GGA-PBEsol run on GdSnO [P4/nmm] finished: ρa(300 K) = 18 μΩ·cm, resistivity parallel to c at 300 K = 180 μΩ·cm